With DFT (r2SCAN), we obtain for Ca2 Pd3 (space group Immm) an interband ε2 (3 eV) of 10 and an interband ε2 (5 eV) of 5.3.
With r2SCAN+rVV10, we obtain for Rh4InBi12 (space group Im-3) an interband ε2 (0.5 eV) of 30, an interband ε2 (0.75 eV) of 39, an interband ε2 (1 eV) of 45, an interband ε2 (1.25 eV) of 45, an interband ε2 (1.5 eV) of 42 and an interband ε2 (2 eV) of 34.
With DFT (r2SCAN), we obtain for Pd1 Ru6 Ta5 (space group Immm) an interband ε2 (3 eV) of 30 and an interband ε2 (5 eV) of 16.
With DFT (r2SCAN), we obtain for Hf2CrRh (space group P4/mmm) an interband ε2 (0.5 eV) of 59, an interband ε2 (0.75 eV) of 53, an interband ε2 (1 eV) of 43, an interband ε2 (1.25 eV) of 31, an interband ε2 (1.5 eV) of 25 and an interband ε2 (2 eV) of 17.
With DFT (r2SCAN), we obtain for Ca1 Ga2 Mg2 (space group C2/m) an interband ε2 (0.5 eV) of 24, an interband ε2 (0.75 eV) of 20, an interband ε2 (1 eV) of 24, an interband ε2 (1.25 eV) of 22, an interband ε2 (1.5 eV) of 18 and an interband ε2 (2 eV) of 28.
With DFT (r2SCAN), we obtain for La2RhPt4Ga3 (space group P-4m2) an interband ε2 (0.5 eV) of 77, an interband ε2 (0.75 eV) of 47, an interband ε2 (1 eV) of 38, an interband ε2 (1.25 eV) of 30, an interband ε2 (1.5 eV) of 25 and an interband ε2 (2 eV) of 19.
With DFT (r2SCAN), we obtain for Ag1 Zn8 (space group I4/mmm) an interband ε2 (0.5 eV) of 136, an interband ε2 (0.75 eV) of 94, an interband ε2 (1 eV) of 56, an interband ε2 (1.25 eV) of 29, an interband ε2 (1.5 eV) of 18 and an interband ε2 (2 eV) of 10.
Calculations on Au1 Ga3 Sr2 Zn4 (space group P-4m2) with DFT (r2SCAN) yield an interband ε2 (3 eV) of 9.1 and an interband ε2 (5 eV) of 5.4.
Calculations on Bi3 Pd12 Ti1 (space group P4/mmm) with DFT (r2SCAN) yield an interband ε2 (0.5 eV) of 56, an interband ε2 (0.75 eV) of 43, an interband ε2 (1 eV) of 41, an interband ε2 (1.25 eV) of 36, an interband ε2 (1.5 eV) of 34 and an interband ε2 (2 eV) of 35.
With DFT (r2SCAN), we obtain for YNi3Ga4 (space group P4/mmm) an interband ε2 (0.5 eV) of 98, an interband ε2 (0.75 eV) of 51, an interband ε2 (1 eV) of 26, an interband ε2 (1.25 eV) of 18, an interband ε2 (1.5 eV) of 13 and an interband ε2 (2 eV) of 14.
Calculations on MgAg2ZnGa2 (space group P21/m) with DFT (r2SCAN) yield an interband ε2 (3 eV) of 12 and an interband ε2 (5 eV) of 3.2.
Calculations on Al7 Au4 Mg3 (space group C2/m) with DFT (r2SCAN) yield an interband ε2 (0.5 eV) of 87, an interband ε2 (0.75 eV) of 68, an interband ε2 (1 eV) of 60, an interband ε2 (1.25 eV) of 45, an interband ε2 (1.5 eV) of 33 and an interband ε2 (2 eV) of 23.
With r2SCAN+rVV10, we obtain for I5 Pt1 Tl2 (space group Fmmm) an interband ε2 (0.5 eV) of 0.01, an interband ε2 (0.75 eV) of 0.06, an interband ε2 (1 eV) of 0.34, an interband ε2 (1.25 eV) of 0.73, an interband ε2 (1.5 eV) of 1.1 and an interband ε2 (2 eV) of 3.2.
With DFT (r2SCAN), we obtain for La5 Mg1 Sc2 (space group I4mm) an interband ε2 (3 eV) of 8.4 and an interband ε2 (5 eV) of 3.7.
With DFT (r2SCAN), we obtain for Ag1 Pd2 Sb1 (space group Fm-3m) an interband ε2 (3 eV) of 12 and an interband ε2 (5 eV) of 6.0.
Calculations on Ga1 In1 Sc1 Y1 (space group F-43m) with DFT (r2SCAN) yield an interband ε2 (3 eV) of 16 and an interband ε2 (5 eV) of 8.7.
With DFT (r2SCAN), we obtain for Fe2 Ir1 Si1 (space group Immm) an interband ε2 (3 eV) of 15 and an interband ε2 (5 eV) of 8.7.
Calculations on Nb12 Sn3 W1 (space group Pmmm) with DFT (r2SCAN) yield an interband ε2 (0.5 eV) of 124, an interband ε2 (0.75 eV) of 75, an interband ε2 (1 eV) of 55, an interband ε2 (1.25 eV) of 48, an interband ε2 (1.5 eV) of 39 and an interband ε2 (2 eV) of 27.
Calculations on La2ScZrP4 (space group P2/m) with DFT (r2SCAN) yield an interband ε2 (3 eV) of 10 and an interband ε2 (5 eV) of 8.7.
With DFT (r2SCAN), we obtain for Hf3GeC2 (space group P63/mmc) an interband ε2 (0.5 eV) of 24, an interband ε2 (0.75 eV) of 18, an interband ε2 (1 eV) of 19, an interband ε2 (1.25 eV) of 19, an interband ε2 (1.5 eV) of 21 and an interband ε2 (2 eV) of 21.
Calculations on Co1 Cu1 Rh1 Ta1 (space group Pmmm) with DFT (r2SCAN) yield an interband ε2 (3 eV) of 31 and an interband ε2 (5 eV) of 9.7.
Calculations on Ag1 Ru1 Zn2 (space group P4/mmm) with DFT (r2SCAN) yield an interband ε2 (0.5 eV) of 6.9, an interband ε2 (0.75 eV) of 9.7, an interband ε2 (1 eV) of 16, an interband ε2 (1.25 eV) of 21, an interband ε2 (1.5 eV) of 22 and an interband ε2 (2 eV) of 14.
With DFT (r2SCAN), we obtain for ordered Hf0.125Ti0.875N (space group Fm-3m) an interband ε2 (3 eV) of 1.7 and an interband ε2 (5 eV) of 6.3.
Calculations on CaLaMg4Ir2 (space group Amm2) with DFT (r2SCAN) yield an interband ε2 (0.5 eV) of 61, an interband ε2 (0.75 eV) of 52, an interband ε2 (1 eV) of 28, an interband ε2 (1.25 eV) of 22, an interband ε2 (1.5 eV) of 20 and an interband ε2 (2 eV) of 14.
With DFT (r2SCAN), we obtain for Al4 La3 Sn2 (space group P-62m) an interband ε2 (0.5 eV) of 52, an interband ε2 (0.75 eV) of 36, an interband ε2 (1 eV) of 38, an interband ε2 (1.25 eV) of 44, an interband ε2 (1.5 eV) of 35 and an interband ε2 (2 eV) of 30.
Calculations on Fe4 Mo1 Ru1 (space group F-43m) with DFT (r2SCAN) yield an interband ε2 (0.5 eV) of 99, an interband ε2 (0.75 eV) of 60, an interband ε2 (1 eV) of 37, an interband ε2 (1.25 eV) of 40, an interband ε2 (1.5 eV) of 45 and an interband ε2 (2 eV) of 35.
With DFT (r2SCAN), we obtain for Bi1 Mg4 (space group I4/m) an interband ε2 (0.5 eV) of 70, an interband ε2 (0.75 eV) of 71, an interband ε2 (1 eV) of 52, an interband ε2 (1.25 eV) of 55, an interband ε2 (1.5 eV) of 43 and an interband ε2 (2 eV) of 24.
With DFT (r2SCAN), we obtain for Ca2 Ni2 Sn3 (space group C2/m) an interband ε2 (0.5 eV) of 41, an interband ε2 (0.75 eV) of 33, an interband ε2 (1 eV) of 23, an interband ε2 (1.25 eV) of 21, an interband ε2 (1.5 eV) of 22 and an interband ε2 (2 eV) of 18.
Calculations on Ca1 Zn5 (space group Cmcm) with DFT (r2SCAN) yield an interband ε2 (0.5 eV) of 84, an interband ε2 (0.75 eV) of 48, an interband ε2 (1 eV) of 29, an interband ε2 (1.25 eV) of 24, an interband ε2 (1.5 eV) of 25 and an interband ε2 (2 eV) of 28.
Calculations on Nb1 P2 Si2 Ti1 (space group P4mm) with DFT (r2SCAN) yield an interband ε2 (0.5 eV) of 19, an interband ε2 (0.75 eV) of 17, an interband ε2 (1 eV) of 17, an interband ε2 (1.25 eV) of 17, an interband ε2 (1.5 eV) of 13 and an interband ε2 (2 eV) of 16.
Calculations on Mg2 Rh1 Sc1 (space group Cmcm) with DFT (r2SCAN) yield an interband ε2 (3 eV) of 13 and an interband ε2 (5 eV) of 5.1.
With DFT (r2SCAN), we obtain for Hf1 Mo1 V4 (space group F-43m) an interband ε2 (3 eV) of 20 and an interband ε2 (5 eV) of 9.6.